{"formula": "K₆B₂Sb₂AsP", "sg": "P1", "xc": "GGA-PBEsol", "unit cell volume [Å³]": 390.8, "number of atoms in the cell": 12}
{"formula": "ZrPd₂In", "sg": "P4/mmm", "xc": "r2SCAN meta-GGA", "unit cell volume [Å³]": 73.58, "number of atoms in the cell": 4, "volume per atom [Å³]": 18.40}
{"formula": "cuprous aluminum tetrachloride", "sg": "Cmmm", "xc": "GGA-PBE", "unit cell volume [Å³]": 277.8, "number of formula units Z": 2}
{"formula": "Cu₂YGaS₄", "sg": "I-4", "xc": "GGA-PBEsol", "unit-cell volume (16 atoms) [Å³]": 324.1}
{"formula": "BiSbSe₂Te", "sg": "R3m", "xc": "PET-OMAD-S+D3(BJ) (machine-learned potential)", "unit-cell volume (hexagonal axes) [Å³]": 408.2, "number of formula units Z": 3}
{"formula": "rock-salt lanthanum monoselenide", "xc": "PET-OMAD-S (machine-learned potential)", "volume of the conventional unit cell [Å³]": 218.2, "number of formula units Z": 4}
{"formula": "PbSc₂Se₄", "sg": "Pnma", "xc": "r²SCAN+rVV10", "conventional cell volume [Å³]": 682.4, "number of formula units Z": 4}
{"formula": "MgZnTe₂", "sg": "P3m1", "xc": "GGA-PBEsol", "unit cell volume [Å³]": 122.4, "number of formula units Z": 1}
{"formula": "YSc4Ir5", "sg": "P4/mmm", "xc": "GGA-PBEsol", "conventional cell volume [Å³]": 168.3, "number of atoms in the cell": 10, "volume per atom [Å³]": 16.83}
{"formula": "MgPb3Sn2Se6", "sg": "P3m1", "xc": "r2SCAN meta-GGA", "unit-cell volume [Å³]": 327.0, "number of formula units Z": 1, "volume per atom [Å³]": 27.25}
{"formula": "TaV₂B₆", "sg": "R-3m", "xc": "GGA-PBEsol", "unit cell volume (hexagonal axes, 27 atoms) [Å³]": 221.9}
{"formula": "SrYO₂", "sg": "Pca2₁", "xc": "r²SCAN+rVV10", "unit cell volume (32 atoms) [Å³]": 665.9, "volume per atom [Å³]": 20.81}
{"formula": "Fe₂AlO₄ spinel", "xc": "PBE+U", "conventional cell volume (56 atoms) [Å³]": 580.9}
{"formula": "GaAl4P5", "sg": "Cm", "xc": "HSE06 hybrid DFT", "cell volume V (40 atoms) [Å³]": 820.8, "volume per atom [Å³]": 20.52}
{"formula": "CaC2-type barium peroxide", "xc": "r2SCAN meta-GGA", "volume of the conventional unit cell (Z = 2) [Å³]": 99.51, "volume per atom [Å³]": 16.59}
{"formula": "Rb₃ClBr₂", "sg": "P-3m1", "xc": "GGA-PBEsol", "unit cell volume [Å³]": 229.9, "number of formula units Z": 1, "volume per atom [Å³]": 38.32}
{"formula": "Hf₂TiTe₆", "sg": "C2/m", "xc": "r²SCAN+rVV10", "unit cell volume [Å³]": 534.7, "number of atoms in the cell": 18}
{"formula": "MnFeIn₂", "sg": "Fm-3m", "xc": "GGA-PBEsol", "unit cell volume (Z = 4) [Å³]": 254.6}
{"formula": "CsPbBr3", "sg": "P63/mmc", "xc": "r²SCAN+rVV10", "unit cell volume (Z = 2) [Å³]": 388.1}
{"formula": "Fe₂Al", "sg": "I4₁/amd", "xc": "MEAM (force field)", "unit cell volume (Z = 8) [Å³]": 301.3}
{"formula": "Cs₂Cd₂O₃", "sg": "C2/m", "xc": "r²SCAN+rVV10", "unit cell volume [Å³]": 302.1, "number of atoms in the cell": 14}
{"formula": "Pd₂SnTe₃Se₃", "sg": "R3", "xc": "r²SCAN+rVV10", "unit cell volume (hexagonal axes) [Å³]": 645.6, "number of formula units Z": 3}
{"formula": "AgCl₃", "sg": "R-3m", "xc": "BEEF-vdW", "volume of the conventional unit cell (hexagonal axes) [Å³]": 341.3, "number of formula units Z": 3}
{"formula": "GeSbS3", "sg": "R-3", "xc": "HSE06+D3(BJ)", "cell volume (hexagonal axes, 30 atoms) [Å³]": 676.9, "volume per atom [Å³]": 22.56}
{"formula": "orthorhombic yttrium tungstate", "xc": "r2SCAN meta-GGA", "unit cell volume (Z = 4) [Å³]": 1434}
{"formula": "ordered NiGa₀.₂₅Al₀.₇₅", "sg": "Im-3m", "xc": "r2SCAN meta-GGA", "cell volume V [Å³]": 187.8, "number of atoms in the cell": 16}
{"formula": "YLuRu₆C₄", "sg": "P6/mmm", "xc": "GGA-PBEsol", "unit cell volume (12 atoms) [Å³]": 146.1, "volume per atom [Å³]": 12.18}
{"formula": "Li2PtCl6", "sg": "Pnnm", "xc": "r2SCAN meta-GGA", "conventional cell volume (18 atoms) [Å³]": 388.6}
{"formula": "D019 YAl3", "sg": "P63/mmc", "xc": "r²SCAN+SOC", "unit cell volume [Å³]": 156.8, "number of atoms in the cell": 8}
{"formula": "Pd16Se3", "sg": "C222", "xc": "r2SCAN meta-GGA", "cell volume V [Å³]": 1289, "number of atoms in the cell": 76}
{"formula": "C15 HoIr₂", "xc": "revPBE+D3", "unit cell volume [Å³]": 415.9, "number of atoms in the cell": 24}
{"formula": "Pb₈S₂Se₅Te", "sg": "Pm", "xc": "rev-vdW-DF2", "unit cell volume [Å³]": 468.3, "number of formula units Z": 1}